compound	space group	case	functional	resistivity at 300 K [μΩ cm]	observed
tetragonal CuSrBa	I4mm	-	r2SCAN	48.7	-
palladium (Pd)	-	+1.6% axial strain in the [111] direction	r2SCAN	9.5	unstrained Pd (fcc, Fm-3m): resistivity 10.8 μΩ cm (273 K)
Ti4Ag	I4/mmm	-	PBEsol	86.4	-
tetragonal Zr₆CB₅	P4/mmm	constrained to the Zr₆CN₅ lattice	PBEsol	8.0	-
CaCu4Al8	I4/mmm	-	r2SCAN	10.0	-
hexagonal Al₃IrCa₂	P6₃/mmc	-	PBEsol + SOC	44.0	-
orthorhombic Ti₄BN₂	Cmcm	-	r2SCAN	39.0	-
CuAl2-type In₂Ag	-	-	r2SCAN	13.0	-
orthorhombic AlMgSi	Pnma	-	r2SCAN	12.0	-
cubic Cu₄ZnNb	F-43m	-	PBEsol	46.8	-
molybdenum (Mo)	-	biaxial ε_∥ = +1.6%, (111) plane	PBEsol	5.7	unstrained Mo (bcc, Im-3m): resistivity 5.2 μΩ cm (273 K)
orthorhombic V₃GeC	Cmcm	-	r2SCAN	51.5	-
beta-molybdenum monoboride	-	-	r2SCAN	12.7	resistivity 25 μΩ cm (β, rhombic)
rhombohedral Sc₈CN₃	R-3m	-	r2SCAN	26.0	-
NbVW	Imma	-	r2SCAN	15.2	-
anti-CdI2-type Ti2O	P-3m1	-	PBEsol	22.8	-
hexagonal CaMg₃	P6₃/mmc	-	r2SCAN	13.0	-
orthorhombic TaHf₃CN₃	Immm	-	r2SCAN	24.3	-
orthorhombic CuAsS	Pmn2₁	-	r2SCAN	35.2	-
orthorhombic AlWMo	Fmm2	-	PBEsol	49.8	-